Calculated properties

Ti3AuIn2 [P4/mmm], on the lattice of Sc3AuIn2
functional: PBEsol+DMFT
largest lasting moment of a d shell in the paramagnet: 0.676 μB
largest instantaneous moment of a d shell: 1.800 μB
mass enhancement of the quasiparticles: 1.647

Ru3NiAl6 [Amm2], neutral Al vacancy defect (site 1 of 6), 30-atom cell
functional: PBEsol+DMFT
largest lasting moment of a d shell in the paramagnet: 0.066 μB
largest instantaneous moment of a d shell: 1.386 μB

VAu [P4/nmm]
functional: PBEsol+DMFT
largest lasting moment of a d shell in the paramagnet: 0.769 μB
largest instantaneous moment of a d shell: 2.078 μB
mass enhancement of the quasiparticles: 1.776

1T-NbSe2 [P-3m1], Ni substituting for Nb, 25% Ni
functional: PBEsol+DMFT
largest lasting moment of a d shell in the paramagnet: 0.261 μB
largest instantaneous moment of a d shell: 1.699 μB

AgFe2SbTe4 [Fmm2]
functional: PBEsol+DMFT
remark: not the ground state
largest lasting moment of a d shell in the paramagnet: 2.834 μB
largest instantaneous moment of a d shell: 2.923 μB

Cs2NaRhF6 [Fm-3m], +3% biaxial strain in the (001) plane
functional: PBEsol+DMFT
largest lasting moment of a d shell in the paramagnet: 0.036 μB
largest instantaneous moment of a d shell: 0.789 μB

NbAu3 [R-3m]
functional: PBEsol+DMFT
largest lasting moment of a d shell in the paramagnet: 1.504 μB
largest instantaneous moment of a d shell: 2.279 μB

Ni2Pt [P-3m1]
functional: PBEsol+DMFT
largest lasting moment of a d shell in the paramagnet: 0.425 μB
largest instantaneous moment of a d shell: 1.054 μB
mass enhancement of the quasiparticles: 2.366

FePd [I41/amd], -0.5% biaxial strain in the (001) plane
functional: PBEsol+DMFT
largest lasting moment of a d shell in the paramagnet: 2.767 μB
largest instantaneous moment of a d shell: 2.907 μB

NbCo4Ni [F-43m], substitutional Ta on the Nb site, 1 in 4
functional: PBEsol+DMFT
largest lasting moment of a d shell in the paramagnet: 0.510 μB
largest instantaneous moment of a d shell: 1.754 μB

Mn2ZrGe2, (100) slab, about 8 Å thick (on the ordered crystal's own axes), with Fe for the outermost Mn
functional: PBEsol+DMFT
largest lasting moment of a d shell in the paramagnet: 1.563 μB
largest instantaneous moment of a d shell: 2.421 μB
mass enhancement of the quasiparticles: 3.034

Rb2MnH4 [I4/mmm], on the lattice of Rb2MgH4
functional: PBEsol+DMFT
largest lasting moment of a d shell in the paramagnet: 3.993 μB
largest instantaneous moment of a d shell: 4.070 μB

TlCrF6 [R-3]
functional: PBEsol+DMFT
largest lasting moment of a d shell in the paramagnet: 2.925 μB
largest instantaneous moment of a d shell: 3.017 μB

FePtSb6 [C2/m]
functional: PBEsol+DMFT
largest lasting moment of a d shell in the paramagnet: 0.060 μB
largest instantaneous moment of a d shell: 1.552 μB

Co2In3 [P-3m1]
functional: PBEsol+DMFT
largest lasting moment of a d shell in the paramagnet: 0.405 μB
largest instantaneous moment of a d shell: 1.433 μB
mass enhancement of the quasiparticles: 1.674

CoNi [P4/nmm]
functional: PBEsol+DMFT
largest lasting moment of a d shell in the paramagnet: 0.935 μB
largest instantaneous moment of a d shell: 1.660 μB
mass enhancement of the quasiparticles: 2.378

CsCl-type CoSi [Pm-3m]
functional: PBEsol+DMFT
largest lasting moment of a d shell in the paramagnet: 0.267 μB
largest instantaneous moment of a d shell: 1.315 μB

Co4Al3Ge [Pmmm], -3% uniaxial strain along [001]
functional: PBEsol+DMFT
largest lasting moment of a d shell in the paramagnet: 0.201 μB
largest instantaneous moment of a d shell: 1.338 μB
mass enhancement of the quasiparticles: 1.442

VCo [Pm-3m], -1.5% uniaxial strain along [111]
functional: PBEsol+DMFT
largest lasting moment of a d shell in the paramagnet: 0.736 μB
largest instantaneous moment of a d shell: 1.958 μB
mass enhancement of the quasiparticles: 2.046

Sc5RuAu4 [P4/mmm]
functional: PBEsol+DMFT
largest lasting moment of a d shell in the paramagnet: 0.052 μB
largest instantaneous moment of a d shell: 1.437 μB
mass enhancement of the quasiparticles: 1.008

Mn2NiIn3 [P4/mmm]
functional: PBEsol+DMFT
largest lasting moment of a d shell in the paramagnet: 3.491 μB
largest instantaneous moment of a d shell: 3.637 μB

PdNi2AsTe [P21/m]
functional: PBEsol+DMFT
largest lasting moment of a d shell in the paramagnet: 0.098 μB
largest instantaneous moment of a d shell: 0.994 μB
mass enhancement of the quasiparticles: 1.282

Mn2Co3Al [Cmmm]
functional: PBEsol+DMFT
largest lasting moment of a d shell in the paramagnet: 3.233 μB
largest instantaneous moment of a d shell: 3.459 μB

MoB3 [R-3m]
functional: PBEsol+DMFT
largest lasting moment of a d shell in the paramagnet: 0.000 μB
largest instantaneous moment of a d shell: 1.714 μB
mass enhancement of the quasiparticles: 1.044